Calculated properties

Calculations on Sr3MnN3 (space group Cmcm) with r2SCAN meta-GGA yield a u_rms(N) along a at 298 K of 0.095 angstrom, a root mean square displacement (RMSD) of N along the crystallographic b axis at 298 K of 0.090 angstrom and a u_rms,∥c(N, 298 K) of 0.097 angstrom.

Calculations on Cd11Zn4InPTe15 (space group Cm) with HSEsol yield a theoretical E_gap of 1.51 eV.

Calculations on the Al2Te5(001) surface (space group C2/m) (terminated by half a layer of Te over Te and AlTe, from the bulk band edges) with HSE06 hybrid DFT yield a surface electron affinity of 3.87 eV.

Calculations on Pb2HgS2I2 (space group C2/m) with r²SCAN+SOC (remark: doubtful: it includes the strain energy of another functional's geometry) yield a formation energy of -0.61 eV atom⁻¹.

Calculations on BaRuO3 (space group Pna21) with r²SCAN+U yield a density of 6.32 g/cm³ and a ΔE vs. competing phases of 26 meV atom⁻¹.

Calculations on Cs3Sc3NpS8 (space group R-3m) with r²SCAN+rVV10 yield a VB1–VB2 splitting in the spin channel of the VBM of 0.21 eV.

Calculations on a random alloy of Ge0.722Si2.278N4 (space group P63/m) with r2SCAN meta-GGA yield a mixing enthalpy of 5.2 meV atom⁻¹, a solid-solution interaction parameter W of 0.066 eV per shared site, a density of 3.78 g/cm³ and a (V − V_Vegard)/V_Vegard of -0.1 %.

Calculations on Y2HfCu4Ge4 (space group Immm) with r2SCAN meta-GGA yield a DOS(E_F) of 0.25 per eV per atom.

With r2SCAN meta-GGA, we obtain for La2ScZnO (space group P4/mmm) a resistivity–mean free path product along the worst axis of 20.0 ×10⁻¹⁶ Ω m² and a transport spin polarization P_t of -8 %.

With r²SCAN+U, we obtain for SrZnMn(PO4)2 (space group P-1) (at 600 K) a force from third-order IFCs as % of that from second-order IFCs at classical thermal displacements of 19, a percentage of the inverse lifetime of heat-carrying phonons due to four-phonon collisions of 16 and a percentage of lattice thermal conductivity from wave-like tunnelling of 40.

Calculations on Heusler HfRu2Sn (space group Fm-3m) with DFT-LDA yield an atomic volume of 15.8 Å^3/atom.

Calculations on NaLiGaI3 (space group P2_1/m) with r²SCAN+rVV10 yield a nearest-neighbour Li–I distance of 2.73 angstrom, a nearest-neighbour Ga–I distance of 3.12 angstrom and a nearest-neighbour Na–I distance of 3.17 angstrom.

With r²SCAN+SOC, we obtain for SrMn(SO4)2 (space group R-3) a magnetic anisotropy energy density of -0.056 MJ/m³, a magnetocrystalline anisotropy (MCA) of -0.051 meV per magnetic atom and a spin-only saturation magnetization μ₀M_s of 0.40 T.

With r²SCAN+rVV10, we obtain for C14H9ClN2 (space group P2_1) a 3p-projected electron count per Cl site in the occupied bands of 5.1 and an occupied Cl 3p band center relative to the valence band maximum of -3.17 eV.

With r2SCAN meta-GGA, we obtain for Sr7GeN6 (space group Pbcn) an energy above the convex hull of 0.0 meV atom⁻¹, an atomisation energy per atom of 3.99 eV atom⁻¹ and a density of 4.87 g/cm³.

With r²SCAN+U, we obtain for Cs2MnF6 (space group Fm-3m) a Cs root mean square displacement (1D RMSD) at 298 K of 0.158 angstrom, a Mn root mean square displacement (1D RMSD) at 298 K of 0.140 angstrom and a F root mean square displacement (1D RMSD) at 298 K of 0.172 angstrom.